DFT results

When Mo4Fe4GeSi3 (space group Pm, monoclinic) is calculated with r²SCAN, the shear modulus is 93 GPa and the Young's modulus is 241 GPa.